Calculated properties

r²SCAN predicts that AuSc4TeSe2 (space group P2/m) has an unscreened intraband plasma energy of 2.88 eV, a smallest principal Drude plasma energy ħω_p of 2.30 eV, a lowest plasmon energy of 15.99 eV, a LSPR quality factor −ε′/ε″ (λ = 633 nm) of 0.05, a solar absorptance at zero transmittance of 53 % and a visible light transmission (VLT) through a 10 nm film of 46 %.

r²SCAN predicts that CrMnCoGe (space group F-43m) has an unscreened intraband plasma energy of 2.68 eV, a lowest plasmon energy of 18.32 eV, a solar absorptance at zero transmittance of 53 %, a visible light transmission (VLT) through a 10 nm film of 18 % and a mean imaginary dielectric constant ε₂ due to interband transitions at wavelengths of 800 to 2500 nm of 13.

r²SCAN predicts that Fe6AlGe (space group P4/mmm) has an unscreened intraband plasma energy of 5.93 eV, a lowest plasmon energy of 19.54 eV, a LSPR quality factor −ε′/ε″ (λ = 633 nm) of 0.17, a solar absorptance at zero transmittance of 38 %, a visible light transmission (VLT) through a 10 nm film of 27 % and a hyperbolic bandwidth of 0.00 eV.

r²SCAN gives CaMg3Ni (space group Cmmm) an unscreened intraband plasma energy of 4.89 eV, a smallest principal Drude plasma energy ħω_p of 4.48 eV, a lowest plasmon energy of 10.28 eV, a LSPR quality factor −ε′/ε″ (λ = 633 nm) of 0.77, a solar absorptance at zero transmittance of 29 % and a visible light transmission (VLT) through a 10 nm film of 29 %.

r²SCAN gives La2C2O (space group C2/c) an unscreened intraband plasma energy of 1.93 eV, a smallest principal Drude plasma energy ħω_p of 0.60 eV, a lowest plasmon energy of 2.55 eV, a spectral width of the transmission window above the plasmon of 0.00 eV, a solar absorptance at zero transmittance of 59 % and a visible light transmission (VLT) through a 10 nm film of 59 %.

r²SCAN gives Rh2AuZn8 (space group C2/m) an unscreened intraband plasma energy of 5.12 eV, a smallest principal Drude plasma energy ħω_p of 4.67 eV, a lowest plasmon energy of 14.44 eV, a LSPR quality factor −ε′/ε″ (λ = 633 nm) of 0.28, a solar absorptance at zero transmittance of 37 % and a visible light transmission (VLT) through a 10 nm film of 27 %.

r²SCAN gives RhAu8 (space group I4/mmm) an unscreened intraband plasma energy of 5.92 eV, a smallest principal Drude plasma energy ħω_p of 5.85 eV, a lowest plasmon energy of 22.88 eV, a LSPR quality factor −ε′/ε″ (λ = 633 nm) of 0.82, a solar absorptance at zero transmittance of 32 % and a visible light transmission (VLT) through a 10 nm film of 29 %.

r²SCAN predicts that Cu2TiGa (space group F-43m) has an unscreened intraband plasma energy of 4.38 eV, a lowest plasmon energy of 14.74 eV, a solar absorptance at zero transmittance of 51 %, a visible light transmission (VLT) through a 10 nm film of 36 % and a mean imaginary dielectric constant ε₂ due to interband transitions at wavelengths of 800 to 2500 nm of 20.

r²SCAN predicts that LaNi4Ga (space group Cmmm) has an unscreened intraband plasma energy of 3.31 eV, a smallest principal Drude plasma energy ħω_p of 3.02 eV, a lowest plasmon energy of 14.03 eV, a LSPR quality factor −ε′/ε″ (λ = 633 nm) of 0.36, a solar absorptance at zero transmittance of 35 % and a visible light transmission (VLT) through a 10 nm film of 24 %.

r2SCAN+rVV10 gives UNI (space group P4/nmm) an unscreened intraband plasma energy of 0.89 eV, a smallest principal Drude plasma energy ħω_p of 0.19 eV, a solar absorptance at zero transmittance of 76 %, a visible light transmission (VLT) through a 10 nm film of 76 % and a mean imaginary dielectric constant ε₂ due to interband transitions at wavelengths of 800 to 2500 nm of 6.0.

r²SCAN predicts that Ti3NbB4 (space group Pm) has an unscreened intraband plasma energy of 4.24 eV, a smallest principal Drude plasma energy ħω_p of 3.05 eV, a lowest plasmon energy of 21.44 eV, a solar absorptance at zero transmittance of 48 %, a visible light transmission (VLT) through a 10 nm film of 23 % and a hyperbolic bandwidth of 0.00 eV.

r²SCAN gives LaRhIrSi2 (space group I-4m2) an unscreened intraband plasma energy of 4.05 eV, a smallest principal Drude plasma energy ħω_p of 3.26 eV, a lowest plasmon energy of 15.17 eV, a solar absorptance at zero transmittance of 48 %, a visible light transmission (VLT) through a 10 nm film of 31 % and a hyperbolic bandwidth of 0.00 eV.

r²SCAN predicts that BaPdH4 (space group Cmcm) has an unscreened intraband plasma energy of 3.60 eV, a smallest principal Drude plasma energy ħω_p of 2.09 eV, a lowest plasmon energy of 2.81 eV, a spectral width of the transmission window above the plasmon of 0.37 eV, a LSPR quality factor −ε′/ε″ (λ = 633 nm) of 0.51 and a solar absorptance at zero transmittance of 55 %.

r²SCAN predicts that Y2CoGe (space group Amm2) has an unscreened intraband plasma energy of 2.37 eV, a smallest principal Drude plasma energy ħω_p of 1.61 eV, a lowest plasmon energy of 14.35 eV, a solar absorptance at zero transmittance of 49 %, a visible light transmission (VLT) through a 10 nm film of 28 % and a hyperbolic bandwidth of 0.00 eV.

r²SCAN predicts that Cu2Si (space group Cmmm) has an unscreened intraband plasma energy of 7.21 eV, a smallest principal Drude plasma energy ħω_p of 6.89 eV, a lowest plasmon energy of 18.02 eV, a LSPR quality factor −ε′/ε″ (λ = 633 nm) of 0.74, a solar absorptance at zero transmittance of 29 % and a visible light transmission (VLT) through a 10 nm film of 25 %.

r²SCAN predicts that Sc6CrSb2 (space group P-62m) has an unscreened intraband plasma energy of 1.54 eV, a smallest principal Drude plasma energy ħω_p of 1.17 eV, a lowest plasmon energy of 14.62 eV, a solar absorptance at zero transmittance of 53 %, a visible light transmission (VLT) through a 10 nm film of 34 % and a hyperbolic bandwidth of 0.00 eV.

r²SCAN gives ScNiB3 (space group Cmcm) an unscreened intraband plasma energy of 2.95 eV, a smallest principal Drude plasma energy ħω_p of 2.51 eV, a lowest plasmon energy of 21.57 eV, a solar absorptance at zero transmittance of 46 %, a visible light transmission (VLT) through a 10 nm film of 25 % and a hyperbolic bandwidth of 0.00 eV.

r2SCAN+rVV10 gives Ca3Au2Sb2 (space group C2/m) an unscreened intraband plasma energy of 3.60 eV, a smallest principal Drude plasma energy ħω_p of 1.73 eV, a lowest plasmon energy of 11.80 eV, a solar absorptance at zero transmittance of 55 %, a visible light transmission (VLT) through a 10 nm film of 35 % and a hyperbolic bandwidth of 0.48 eV.

r²SCAN predicts that DyCd3 (space group Cmcm) has an unscreened intraband plasma energy of 4.69 eV, a smallest principal Drude plasma energy ħω_p of 3.98 eV, a lowest plasmon energy of 10.56 eV, a LSPR quality factor −ε′/ε″ (λ = 633 nm) of 0.52, a solar absorptance at zero transmittance of 36 % and a visible light transmission (VLT) through a 10 nm film of 30 %.

r²SCAN gives NiPdAl2 (space group P4/mmm) an unscreened intraband plasma energy of 7.37 eV, a smallest principal Drude plasma energy ħω_p of 7.22 eV, a lowest plasmon energy of 18.21 eV, a LSPR quality factor −ε′/ε″ (λ = 633 nm) of 0.43, a solar absorptance at zero transmittance of 34 % and a visible light transmission (VLT) through a 10 nm film of 54 %.

r²SCAN gives TlCu6S4 (space group I4/mmm) an unscreened intraband plasma energy of 1.87 eV, a smallest principal Drude plasma energy ħω_p of 0.91 eV, a lowest plasmon energy of 19.29 eV, a solar absorptance at zero transmittance of 71 %, a visible light transmission (VLT) through a 10 nm film of 55 % and a hyperbolic bandwidth of 0.00 eV.

r²SCAN gives TaNb4Pt (space group P2_1/m) an unscreened intraband plasma energy of 4.57 eV, a smallest principal Drude plasma energy ħω_p of 4.29 eV, a lowest plasmon energy of 13.56 eV, a LSPR quality factor −ε′/ε″ (λ = 633 nm) of 0.38, a solar absorptance at zero transmittance of 31 % and a visible light transmission (VLT) through a 10 nm film of 17 %.

r²SCAN predicts that ScAuAl2 (space group P4/mmm) has an unscreened intraband plasma energy of 5.81 eV, a lowest plasmon energy of 15.50 eV, a LSPR quality factor −ε′/ε″ (λ = 633 nm) of 0.33, a solar absorptance at zero transmittance of 39 %, a visible light transmission (VLT) through a 10 nm film of 27 % and a hyperbolic bandwidth of 0.00 eV.

r²SCAN gives Ru3Al2Ge (space group Cmmm) an unscreened intraband plasma energy of 6.38 eV, a smallest principal Drude plasma energy ħω_p of 5.59 eV, a solar absorptance at zero transmittance of 41 %, a visible light transmission (VLT) through a 10 nm film of 50 % and a mean imaginary dielectric constant ε₂ due to interband transitions at wavelengths of 800 to 2500 nm of 8.3.

r²SCAN gives AgIn2Al (space group R3m) an unscreened intraband plasma energy of 7.93 eV, a smallest principal Drude plasma energy ħω_p of 5.88 eV, a lowest plasmon energy of 11.03 eV, a LSPR quality factor −ε′/ε″ (λ = 633 nm) of 0.96, a solar absorptance at zero transmittance of 16 % and a visible light transmission (VLT) through a 10 nm film of 11 %.

r²SCAN gives Ca2Ni4AsP3 (space group P-4m2) an unscreened intraband plasma energy of 4.01 eV, a smallest principal Drude plasma energy ħω_p of 3.42 eV, a lowest plasmon energy of 17.89 eV, a LSPR quality factor −ε′/ε″ (λ = 633 nm) of 0.49, a solar absorptance at zero transmittance of 42 % and a visible light transmission (VLT) through a 10 nm film of 47 %.

r²SCAN predicts that SrIn (space group I4/mmm) has an unscreened intraband plasma energy of 3.42 eV, a smallest principal Drude plasma energy ħω_p of 2.55 eV, a lowest plasmon energy of 10.32 eV, a LSPR quality factor −ε′/ε″ (λ = 633 nm) of 0.41, a solar absorptance at zero transmittance of 39 % and a visible light transmission (VLT) through a 10 nm film of 32 %.

r²SCAN gives AcAgHg (space group P-6m2) an unscreened intraband plasma energy of 4.61 eV, a smallest principal Drude plasma energy ħω_p of 3.72 eV, a lowest plasmon energy of 7.45 eV, a LSPR quality factor −ε′/ε″ (λ = 633 nm) of 1.1, a solar absorptance at zero transmittance of 33 % and a visible light transmission (VLT) through a 10 nm film of 39 %.

r²SCAN gives Ba2Pd (space group I41/amd) an unscreened intraband plasma energy of 2.09 eV, a smallest principal Drude plasma energy ħω_p of 2.00 eV, a lowest plasmon energy of 6.37 eV, a LSPR quality factor −ε′/ε″ (λ = 633 nm) of 0.41, a solar absorptance at zero transmittance of 51 % and a visible light transmission (VLT) through a 10 nm film of 51 %.

r²SCAN predicts that HfTi2Bi (space group P4/mmm) has an unscreened intraband plasma energy of 2.44 eV, a smallest principal Drude plasma energy ħω_p of 2.33 eV, a lowest plasmon energy of 17.83 eV, a solar absorptance at zero transmittance of 48 %, a visible light transmission (VLT) through a 10 nm film of 20 % and a hyperbolic bandwidth of 0.00 eV.

r²SCAN predicts that YMg2Ir (space group Cmcm) has an unscreened intraband plasma energy of 3.94 eV, a smallest principal Drude plasma energy ħω_p of 3.27 eV, a lowest plasmon energy of 13.15 eV, a LSPR quality factor −ε′/ε″ (λ = 633 nm) of 0.07, a solar absorptance at zero transmittance of 42 % and a visible light transmission (VLT) through a 10 nm film of 31 %.

r²SCAN gives CaInAl (space group P-6m2) an unscreened intraband plasma energy of 5.64 eV, a smallest principal Drude plasma energy ħω_p of 4.93 eV, a lowest plasmon energy of 12.24 eV, a LSPR quality factor −ε′/ε″ (λ = 633 nm) of 0.30, a solar absorptance at zero transmittance of 37 % and a visible light transmission (VLT) through a 10 nm film of 23 %.